Computed values

- alpha-MoSi2 in I4/mmm: HSE06+D3 unit cell volume 76.32 Å³, number of atoms in the cell 6, volume per atom 12.72 Å³
- tetragonal SmInSn<sub>2</sub> in P4/mmm: r2SCAN unit cell volume 104.1 Å³, number of formula units Z 1
- tetragonal Pb<sub>2</sub>RuNbO<sub>6</sub> in P4/mmm: SevenNet-l3i5 (machine-learned potential) unit cell volume 134.0 Å³, number of atoms in the cell 10, volume per atom 13.40 Å³
- hexagonal PbZnTe<sub>2</sub> in P-6m2: PBE+D3(BJ) unit cell volume (8 atoms) 290.4 Å³
- cubic CdPd<sub>2</sub>Zn in Fm-3m: r2SCAN unit cell volume 248.4 Å³, number of atoms in the cell 16, volume per atom 15.53 Å³
- frankdicksonite (BaF<sub>2</sub>): PBE+D3 unit cell volume 247.6 Å³, number of atoms in the cell 12, volume per atom 20.63 Å³
- Cd3HgSeTe3 in R3m: HSE06 unit cell volume (hexagonal axes) 809.6 Å³, number of formula units Z 3
- rhombohedral NiCu<sub>3</sub> in R-3m: EAM (force field) unit cell volume (hexagonal axes, Z = 3) 139.1 Å³
- rhombohedral AuAg in R-3m: EAM (force field) unit cell volume (hexagonal axes, 6 atoms) 100.6 Å³
- CuAu-I ordered InGaAs<sub>2</sub>: LDA unit cell volume 99.40 Å³, number of formula units Z 1, volume per atom 24.85 Å³
- tetragonal Ca<sub>2</sub>VInAl<sub>2</sub>S<sub>8</sub> in P-42m: r2SCAN unit cell volume 323.1 Å³, number of atoms in the cell 14
- monoclinic InAl<sub>2</sub>As<sub>2</sub>P in Pm: PBEsol unit cell volume (12 atoms) 283.3 Å³, volume per atom 23.61 Å³
- rhombohedral In<sub>3</sub>GaO<sub>6</sub> in R3: vdW-DF-cx unit cell volume (hexagonal axes) 365.8 Å³, number of atoms in the cell 30
- Ta2V4C3P3 in C2/c: r2SCAN unit cell volume (48 atoms) 571.2 Å³
- orthorhombic LaHfSbO<sub>5</sub> in Pca2<sub>1</sub>: r²SCAN+rVV10 unit cell volume 470.1 Å³, number of atoms in the cell 32, volume per atom 14.69 Å³
- triclinic Na<sub>3</sub>LiRe<sub>4</sub>O<sub>16</sub> in P-1: HSE06 unit cell volume (24 atoms) 406.8 Å³
- CsCl-type NiAl: PBEsol unit cell volume (2 atoms) 23.43 Å³
- rhombohedral NaScF<sub>4</sub> in R-3m: LDA unit cell volume (hexagonal axes, 18 atoms) 204.0 Å³, volume per atom 11.33 Å³
- hexagonal AsN in P6<sub>3</sub>mc: r²SCAN+rVV10 unit cell volume 67.56 Å³, number of atoms in the cell 4
- trigonal BeSiN<sub>2</sub> in P3m1: PET-OMAD-S (machine-learned potential) unit cell volume 33.68 Å³, number of formula units Z 1
- cubic AgZrRuRh in F-43m: HSE06 unit cell volume 259.1 Å³, number of formula units Z 4
- trigonal K<sub>2</sub>BaPo<sub>2</sub> in P-3m1: r2SCAN unit cell volume 467.3 Å³, number of atoms in the cell 10
- orthorhombic HgSe in Pmmn: Stillinger-Weber (force field) unit cell volume 387.2 Å³, number of atoms in the cell 12
- monoclinic SrCa<sub>3</sub>Au<sub>2</sub>Zn<sub>6</sub> in Pm: PET-OMat-S (machine-learned potential) unit cell volume 268.8 Å³, number of atoms in the cell 12
- LiKAl2S4 in I-4: PBEsol unit cell volume 354.2 Å³, number of atoms in the cell 16
- trigonal PdIr<sub>2</sub>Si<sub>2</sub> in P-3m1: r2SCAN unit cell volume (5 atoms) 72.23 Å³
- monoclinic La<sub>15</sub>TcO<sub>15</sub>Se<sub>4</sub>S<sub>8</sub>F in Pm: r2SCAN unit cell volume (Z = 1) 895.8 Å³
- triclinic MnZn<sub>7</sub>In<sub>16</sub>Sn<sub>8</sub>Sb<sub>31</sub>I in P1: r²SCAN+rVV10 unit cell volume (64 atoms) 2122 Å³
- hexagonal SiPb in P6<sub>3</sub>mc: PBE unit cell volume (Z = 2) 123.6 Å³
- K2NpO4 in I4/mmm: PBE unit cell volume (Z = 2) 251.3 Å³, volume per atom 17.95 Å³
- tetragonal RhZn<sub>2</sub>In in I-4m2: PBEsol unit cell volume (8 atoms) 120.6 Å³
- Si: PBE unit cell volume 163.5 Å³, number of atoms in the cell 8, volume per atom 20.43 Å³